At the r²SCAN+rVV10 shifted to the HSE06 gap level, triclinic PdSe6Br2 (P-1) shows a long-wavelength index of refraction of 2.80, an ε_inf of 7.82, a real refractive index (589 nm) of 3.34, a birefringence Δn at long wavelengths of 0.620, a birefringence Δn at 589 nm of 0.986 and a photon energy hν at the 1 per micron onset of direct absorption of 2.00 eV. At the r²SCAN+rVV10 level, C3H15Cl3MnNO3P (P21) shows a principal EFG component V_zz at the N site of 2.37 ×10²¹ V/m², an EFG asymmetry (N) of 0.04, an unsigned quadrupole coupling constant (QCC) of N of 1.17 MHz, a maximum nitrogen nuclear quadrupole resonance (NQR) frequency of 0.890 MHz, a principal EFG component V_zz at the Mn site of 0.84 ×10²¹ V/m² and an EFG asymmetry (Mn) of 0.98. At the r²SCAN+U+rVV10 level, monoclinic RbFeInCl6 (C2) shows an energy above hull (E_hull) of 15 meV atom⁻¹ and a crystal density of 2.96 g/cc. According to HSE06 + SOC, n-type carriers in TlSe-type InGaSe2 has a Seebeck coefficient (1e+18 cm⁻³ doping, 900 K) of 0 μV/K, a Seebeck coefficient (1e+19 cm⁻³ doping, 900 K) of -35 μV/K and a Seebeck coefficient (1e+20 cm⁻³ doping, 900 K) of -129 μV/K.